{"compound": "Ag2BeSnS4", "space_group": "I-4", "method": "r²SCAN", "mean on site force constant (Ag) [N/m]": 45, "mean on site force constant (Be) [N/m]": 119, "mean on site force constant (Sn) [N/m]": 221, "mean on site force constant (S) [N/m]": 140}
{"compound": "BaHoCuTe3", "space_group": "Cmcm", "method": "r2SCAN+rVV10", "mean Bader basin volume (Ba) [Å³]": 27.9, "mean Bader basin volume (Ho) [Å³]": 16.9, "mean Bader basin volume (Cu) [Å³]": 16.2, "mean Bader basin volume (Te) [Å³]": 40.8}
{"compound": "Nb2AlN", "space_group": "P6_3/mmc", "system": "+2.4% isotropic strain within the (10-10) plane", "method": "BEEF-vdW", "density of states within about 0.2 eV of the Fermi level [states/eV per atom]": 0.303}
{"compound": "BaSr4Au2O8", "space_group": "I4/mmm", "system": "O vacancy", "method": "r2SCAN with HSE06 band edges", "remark": "further charges may be stable", "unpaired electrons (charge +2)": 0.00, "unpaired electrons (charge +1)": 1, "unpaired electrons (charge 0)": 0.00}
{"compound": "TiV5C6", "space_group": "C2/m", "method": "r²SCAN", "resistivity times mean free path along worst axis [×10⁻¹⁶ Ω m²]": 11.2}
{"compound": "P6/mmm YSi2(10-10) on P21/m HfSe3(001)", "method": "r2SCAN+rVV10", "shortest distance across [Å]": 2.90, "interface dipole [eV]": -0.61}
{"compound": "Ba2LaTaO6", "space_group": "R-3", "method": "HSE06+BSE", "remark": "doubtful", "binding energy of the lowest direct exciton [eV]": 0.670, "energy of the lowest bright exciton [eV]": 4.798, "refractive index at 589 nm with excitons": 2.192}
{"compound": "α-niobium oxyphosphate", "system": "T = 300 K", "method": "r²SCAN", "lattice thermal conductivity (a) [W/(m K)]": 12, "lattice thermal conductivity (b) [W/(m K)]": 12, "lattice thermal conductivity (c) [W/(m K)]": 6.3}
{"compound": "CsHg2NbMo2Te2Se4", "space_group": "Cm", "method": "HSE", "theoretical least direct gap [eV]": 1.09}
{"compound": "MgV2O4", "space_group": "Pbcm", "method": "r2SCAN+U", "energy above hull [meV/atom]": 62, "density [g/cm³]": 4.67, "experimental value": "MgV2O4 (spinel, Fd-3m): density = 4.246 g/cm³ (X-ray density)"}
{"compound": "Mg2MnWO6", "space_group": "R3", "method": "HSE", "formation energy [eV/atom]": -2.4}
{"compound": "CaBi2O4", "space_group": "C2/c", "system": "Pb on Bi's site", "method": "the study of a defect (r2SCAN, against HSE06's band edges, with one trapped carrier's self-interaction removed)", "peak energy of the acceptor's emission [eV]": 1.88, "defect's formation energy in mid-gap, under the growth that favours it [eV]": 0.25}
{"compound": "Fe2Rh6B", "space_group": "Fm-3m", "system": "(111) surface, 4.5 Å film", "method": "GGA-PBEsol", "work function [eV]": 5.2}
{"compound": "calcite-type scandium borate", "system": "B self-interstitial (B(i))", "method": "HSE", "remark": "further charges may be stable", "transition level below conduction band (+3/+1) [eV]": 2.74}
{"compound": "Sr2PtCu3", "space_group": "Pmm2", "method": "r²SCAN", "interband ε2 (3 eV)": 9.5, "interband ε2 (5 eV)": 4.1}
{"compound": "PtAlO4", "space_group": "I4_1md", "method": "r²SCAN", "shear modulus [GPa]": 115, "Young's modulus [GPa]": 299, "Poisson ratio": 0.30, "density [g/cm³]": 8.03, "hydrostatic bulk modulus [GPa]": 243, "universal anisotropy index": 1.7}
{"compound": "D0a TaNi3", "method": "r²SCAN", "vibrational free energy (50 K) [meV/atom]": 35, "vibrational free energy (100 K) [meV/atom]": 32, "vibrational free energy (200 K) [meV/atom]": 17, "vibrational free energy (298 K) [meV/atom]": -9, "vibrational free energy (600 K) [meV/atom]": -131, "vibrational free energy (1000 K) [meV/atom]": -352}
{"compound": "ordered Ta0.25Nb0.75Mo2", "space_group": "Immm", "method": "r²SCAN", "colour CIELAB (L*)": 80, "colour CIELAB (a*)": 2, "colour CIELAB (b*)": -3, "colour CIELAB (C*)": 3}
{"compound": "Nb3SeI4Cl3", "space_group": "P3m1", "method": "r2SCAN+rVV10", "electron density of states mass [m_e]": 6.1, "effective density of conduction states at 300 K [per cm³]": 3.8e+20, "distance to the next conduction band [eV]": 0.68, "hole mass [m_e]": 8.0, "hole density of states mass [m_e]": 16, "effective density of valence states at 300 K [per cm³]": 1.6e+21}
{"compound": "Y4Bi2SbSe", "space_group": "P2/m", "method": "r2SCAN+rVV10", "plasma frequency [eV]": 3.52, "rms Fermi velocity [×10⁵ m/s]": 7.36, "resistivity times mean free path [×10⁻¹⁶ Ω m²]": 29.4, "lowest plasma frequency [eV]": 3.45, "highest plasma frequency [eV]": 3.58, "resistivity times mean free path along best axis [×10⁻¹⁶ Ω m²]": 28.5}
{"compound": "Tl3LaSc2Te6", "space_group": "C2/m", "method": "r2SCAN+rVV10", "volume [Å³/atom]": 33}
{"compound": "Y9In3O2", "space_group": "P-3m1", "method": "r²SCAN", "log moment slope with log volume": 0.77, "hydrostatic bulk modulus [GPa]": 71.4}
{"compound": "Na2WF6", "space_group": "P4_2/mnm", "method": "r2SCAN+U shifted to the HSE06 gap", "theoretical onset above band gap [eV]": 3.95, "onset of direct absorption at 10 per μm [eV]": 6.27, "direct absorption at 589 nm [per μm]": 0.00, "efficiency of an ideal solar cell 0.5 μm thick by direct absorption [%]": 0.5}
{"compound": "Sc4AuC2Bi", "space_group": "P-6m2", "method": "r²SCAN", "mean Bader charge (Sc) [e]": 1.66, "mean Bader charge (Au) [e]": -1.24, "mean Bader charge (C) [e]": -2.25, "mean Bader charge (Bi) [e]": -0.91}
{"compound": "Ca3MgSn2", "space_group": "Ibam", "system": "T = 600 K", "method": "r²SCAN", "lattice thermal conductivity within one 100 nm grain (a) [W/(m K)]": 0.83, "lattice thermal conductivity within one 100 nm grain (b) [W/(m K)]": 0.74, "lattice thermal conductivity within one 100 nm grain (c) [W/(m K)]": 1.1}
{"compound": "Ti2BC", "space_group": "Cmcm", "method": "the RPA on formation and cohesion (on r2SCAN's orbitals)", "cohesive energy by the RPA [eV per atom]": 6.36}
{"compound": "Cs3Sc2PuTe6", "space_group": "C2/m", "method": "r2SCAN+rVV10 shifted to the HSE06 gap", "theoretical onset above band gap [eV]": 0.34, "onset of direct absorption at 10 per μm [eV]": 2.59, "direct absorption at 589 nm [per μm]": 2.0, "efficiency of an ideal solar cell 0.5 μm thick by direct absorption [%]": 16.8}
{"compound": "Sr2Pt8As", "space_group": "Amm2", "method": "r²SCAN", "field gradient Vzz (Sr) [×10²¹ V/m²]": 3.01, "field gradient's asymmetry (Sr)": 0.89, "quadrupole coupling size (Sr) [MHz]": 22.2, "highest NQR line (Sr) [MHz]": 3.45, "field gradient Vzz (As) [×10²¹ V/m²]": 5.60, "field gradient's asymmetry (As)": 0.79}
{"compound": "Y3RhPt2Sn3", "space_group": "P-62m", "method": "r²SCAN", "colour CIELAB (L*)": 74, "colour CIELAB (a*)": 1, "colour CIELAB (b*)": 2, "colour CIELAB (C*)": 2}
{"compound": "In2Al4PSb5", "space_group": "Cm", "method": "HSE", "theoretical band gap [eV]": 1.0}
{"compound": "ordered Mg0.5Zn0.5SiAs2", "space_group": "I-4", "system": "(001)-oriented surface, half a plane of MgSi termination above 2 As", "method": "r²SCAN", "mean surface energy [J/m²]": 0.98, "empty surface states below conduction bottom [eV]": 0.52, "mean tensile surface stress averaged over directions [N/m]": 1.4}
{"compound": "GdCu2Sn2", "space_group": "P4/nmm", "system": "(100)-oriented surface, GdCu2Sn2 termination above GdCu2Sn2", "method": "r²SCAN", "tensile surface stress averaged over directions [N/m]": 2.1}